At the linear response in PBEsol level, trigonal Ca2Hg11Pb5 (space group No. 156) shows a dimensionless e-ph coupling constant of 1.20.
According to linear response in r2SCAN, AlB2-type YB2 has a dimensionless e-ph coupling constant of 0.41.